Calculated properties

Ba₄CoCuAg₂N₂ (No. 139) by GGA-PBEsol -> cell volume 466.3 Å³, number of formula units Z 2, volume per atom 23.32 Å³
ErZnAsO (No. 129) by HSE -> unit cell volume (Z = 2) 135.5 Å³
strontium chromium ruthenium oxide Sr₂CrRuO₆ (No. 123) by r²SCAN+U -> unit cell volume (10 atoms) 118.0 Å³, volume per atom 11.80 Å³
BaSrNiSbO6 (F-43m) by r²SCAN -> unit cell volume 498.7 Å³, number of atoms in the cell 40, volume per atom 12.47 Å³